compound	space group	theory	unit cell volume (228 atoms) [Å³]
CaBi6Zr6F44	No. 216	PBE0	4362